Simulation summary

Within r2SCAN+rVV10, Ta6Mo [R-3] is found to have a unit-cell volume (hexagonal axes, Z = 3) of 367.4 Å³ and a volume per atom of 17.50 Å³.

L11 PtCu [R$\bar{3}$m] was studied in TM, where its unit-cell volume (hexagonal axes, Z = 3) equals 80.39 Å³.

Within PBE, Ni$_2$Al$_5$ [I4/mmm] is found to have a unit-cell volume of 196.2 Å³, a number of formula units Z of 2 and a volume per atom of 14.01 Å³.

Mg$_2$STe [P3m1] was studied in BEEF-vdW, where its unit-cell volume equals 114.3 Å³ and its number of formula units Z equals 1.

Within r2SCAN+rVV10, sodium hexachloroplumbate [P312] is found to have a unit-cell volume (9 atoms) of 236.6 Å³.

Within r2SCAN+U, MnFe2TcO6 [R32] is found to have a unit-cell volume (hexagonal axes) of 640.8 Å³, a number of formula units Z of 6 and a volume per atom of 10.68 Å³.

Within PET-OMat-S (machine-learned potential), Zr2GaC [R3m] is found to have a unit-cell volume (hexagonal axes, 12 atoms) of 206.0 Å³.

BaTi$_4$Se$_8$ [R$\bar{3}$m] was studied in r2SCAN+rVV10, where its unit-cell volume (hexagonal axes, 39 atoms) equals 1054 Å³.

Rh$_2$Bi$_3$ [P6$_3$/mmc] was studied in r2SCAN, where its unit-cell volume equals 233.9 Å³, its number of formula units Z equals 2 and its volume per atom equals 23.39 Å³.

Sr$_2$CrVO$_6$ [P4/mmm] was studied in PET-OMat-S (machine-learned potential) (remark: not the ground state), where its unit-cell volume (10 atoms) equals 118.9 Å³.

Within r2SCAN+rVV10, Ba$_2$ScHfS$_6$ [Fm$\bar{3}$m] is found to have a unit-cell volume (Z = 4) of 987.2 Å³.

SrAuZn [C2/m] was studied in r2SCAN, where its unit-cell volume (12 atoms) equals 286.9 Å³.